{"formula": "Tl2HgSnTe4", "sg": "I-42m", "xc": "r²SCAN+rVV10", "unit-cell volume (Z = 2) [Å³]": 520.8}
{"formula": "LaAu₄In₃", "sg": "P4/mmm", "xc": "r²SCAN", "unit cell volume [Å³]": 189.2, "number of atoms in the cell": 8, "volume per atom [Å³]": 23.65}
{"formula": "Hf4Sn2Bi3Sb3", "sg": "Fmm2", "xc": "r²SCAN+SOC", "volume of the conventional unit cell [Å³]": 1197, "number of atoms in the cell": 48}
{"formula": "Nb", "xc": "PBE", "unit cell volume [Å³]": 36.10, "number of atoms in the cell": 2}
{"formula": "MgPb2Se3", "sg": "P-3m1", "xc": "SevenNet-l3i5 (machine-learned potential)", "unit cell volume (Z = 2) [Å³]": 322.8}
{"formula": "rutile TiO₂", "sg": "P4₂/mnm", "xc": "revPBE", "unit cell volume (6 atoms) [Å³]": 64.99}
{"formula": "AgBC₄P₃N", "sg": "R3m", "xc": "PET-OMAD-S (machine-learned potential)", "unit cell volume (hexagonal axes) [Å³]": 743.4, "number of formula units Z": 3}
{"formula": "ZrTi₂Ni₄Si₄", "sg": "Immm", "xc": "r²SCAN", "cell volume V (Z = 2) [Å³]": 290.0}
{"formula": "TaPd₉Ga₂", "sg": "P4/mmm", "xc": "r²SCAN", "unit-cell volume (12 atoms) [Å³]": 178.4}
{"formula": "WB", "sg": "I4₁/amd", "xc": "r²SCAN", "unit cell volume (16 atoms) [Å³]": 233.0}
{"formula": "HfTiTa₂Si₈", "sg": "P2", "xc": "PET-OMat-S (machine-learned potential)", "cell volume V [Å³]": 179.3, "number of formula units Z": 1}
{"formula": "Hf₂FeAl", "sg": "P4/mmm", "xc": "PBEsol", "volume of the conventional unit cell (Z = 1) [Å³]": 66.96}
{"formula": "Lu5Ag3F18", "sg": "P-6", "xc": "HSE06", "volume of the conventional unit cell [Å³]": 334.9, "number of atoms in the cell": 26, "volume per atom [Å³]": 12.88}
{"formula": "W₂Mo₂Se₇Te", "sg": "P3m1", "xc": "PBE+D3(BJ)", "unit cell volume [Å³]": 242.8, "number of formula units Z": 1, "volume per atom [Å³]": 20.23}
{"formula": "Mn₂Nb₂O₇", "sg": "Fd3̄m", "xc": "PBE+U", "cell volume (Z = 8) [Å³]": 1126}
{"formula": "BaTi4S8", "sg": "R-3m", "xc": "r²SCAN", "cell volume (hexagonal axes) [Å³]": 939.1, "number of atoms in the cell": 39}
{"formula": "CrMnP", "sg": "P6̄2m", "xc": "PBE", "unit cell volume [Å³]": 107.6, "number of formula units Z": 3}
{"formula": "CaCdF4", "sg": "Pmmn", "xc": "PET-MAD-S 1.6 (machine-learned potential)", "unit-cell volume [Å³]": 158.6, "number of formula units Z": 2}
{"formula": "ZrMoN₂", "sg": "P3̄m1", "xc": "PBE", "volume of the unit cell [Å³]": 44.44, "number of formula units Z": 1}
{"formula": "Tl₂CeP₂S₇", "sg": "P2₁/c", "xc": "PBE0", "cell volume V [Å³]": 1308, "number of formula units Z": 4, "volume per atom [Å³]": 27.25}
{"formula": "CdGa₄P₄Se", "sg": "Cm", "xc": "SevenNet-0 (machine-learned potential)", "conventional cell volume [Å³]": 444.2, "number of atoms in the cell": 20, "volume per atom [Å³]": 22.21}
{"formula": "Cu₂MnZrS₄", "sg": "I4̄2m", "xc": "r²SCAN", "volume of the unit cell [Å³]": 325.1, "number of formula units Z": 2, "volume per atom [Å³]": 20.32}
{"formula": "Sc₂AuGaGe₂", "sg": "Pmm2", "xc": "PBEsol", "cell volume V [Å³]": 105.4, "number of formula units Z": 1}
{"formula": "ZrCoGaAl₄", "sg": "I4mm", "xc": "r²SCAN", "conventional cell volume [Å³]": 226.9, "number of formula units Z": 2}
{"formula": "WPt₂Ni₂", "sg": "C2/m", "xc": "r²SCAN", "unit cell volume [Å³]": 134.4, "number of formula units Z": 2}
{"formula": "Mo6FeNi3N2", "sg": "P21", "xc": "r²SCAN", "unit-cell volume (Z = 2) [Å³]": 292.6}
{"formula": "B2 CaHg", "xc": "r²SCAN", "unit cell volume [Å³]": 52.92, "number of formula units Z": 1}
{"formula": "CsTlCaBrI₃", "sg": "Imm2", "xc": "r²SCAN", "volume of the unit cell [Å³]": 638.1, "number of atoms in the cell": 14}
{"formula": "Y₂Sn", "sg": "P6₃/mmc", "xc": "r²SCAN", "unit cell volume (Z = 2) [Å³]": 166.4}
{"formula": "InBr₃", "sg": "C2/m", "xc": "AM05", "remark": "it relaxed far from the starting structure", "conventional cell volume (Z = 4) [Å³]": 835.5}
{"formula": "RbKNaTlF₆", "sg": "P2₁", "xc": "r²SCAN", "unit cell volume (Z = 2) [Å³]": 354.8, "volume per atom [Å³]": 17.74}
{"formula": "Cr₆O", "sg": "P3̄1m", "xc": "HSE06", "unit cell volume [Å³]": 73.71, "number of atoms in the cell": 7}